First-principles data

* tetragonal KNi2Ge2 (space group I4/mmm, tetragonal): r²SCAN+rVV10 heat of formation -0.16 eV per atom
* trigonal Ti2VCN2 (space group P3m1, trigonal): PBE (remark: doubtful: it includes the strain energy of another functional's geometry) heat of formation -1.32 eV per atom